Task: estimate the r2SCAN+rVV10 result for AuAsAt in P1̄, #2.
Answer: mean Bader charge (Au) -0.17 e, mean Bader charge (As) 0.24 e and mean Bader charge (At) -0.08 e

Task: estimate the r2SCAN result for SrY₂Ir₉ in R3̄m, #166.
Answer: mean Bader charge (Sr) 1.37 e, mean Bader charge (Y) 1.79 e and mean Bader charge (Ir) -0.55 e